{"compound": "BaSn3S6", "space_group": "P21/m, #11", "method": "r2SCAN+rVV10 shifted to the HSE06 gap", "refractive index at long wavelengths": 3.01, "electronic permittivity": 9.08, "refractive index at 589 nm": 2.81, "birefringence at long wavelengths": 0.293, "birefringence at 589 nm": 0.849, "onset of direct absorption at 1 per μm [eV]": 1.44}